Calculated properties

crystal	symmetry	method	result
Al5CuW2	P-4m2, tetragonal	r2SCAN+rVV10	cell volume V (Z = 1) 114.6 Å³; volume per atom 14.32 Å³
Ga2PSb	Cm	HSE06	conventional cell volume 584.3 Å³; number of atoms in the cell 24
AuNiBa6	P-31c, trigonal	r²SCAN	cell volume V (Z = 2) 816.3 Å³
NiYKO3	Imm2, orthorhombic	PBEsol	volume of the unit cell (Z = 2) 152.0 Å³; volume per atom 12.67 Å³